PET-OMat-S (machine-learned potential) predicts that orthorhombic HfZr$_2$Pt$_3$Ni$_3$Zn$_3$ (space group Imm2) (remark: doubtful: the cell and its end members may not have kept one structure) has an energy of mixing from HfPtNiZn and ZrPtNiZn in the F-43m structure of 0.117 meV/atom.